Compound; Space group; Theory; Result
AlGa2Se3; P-1; r2SCAN+D3(BJ); "cell volume (12 atoms) 296.8 Å³; volume per atom 24.73 Å³"
ZnCdMg6; No. 139; PET-OMat-S (machine-learned potential); "cell volume 342.9 Å³; number of formula units Z 2"
TiRbF4; No. 123; hybrid DFT (HSE06); cell volume (6 atoms) 104.0 Å³
B2 CuPd; No. 221; DFT-PBE; "cell volume 27.31 Å³; number of formula units Z 1"
TaCu3SeS2Te; No. 8; TM; cell volume (Z = 2) 344.5 Å³
ZrAu; P4/mmm; MACE-MPA-0 (machine-learned potential); "cell volume 39.66 Å³; number of formula units Z 1"
La4CuGa; P21/m; DFT (r2SCAN); "cell volume 345.5 Å³; number of formula units Z 2"
KYS2; P-3m1; DFT (r2SCAN); cell volume (4 atoms) 105.1 Å³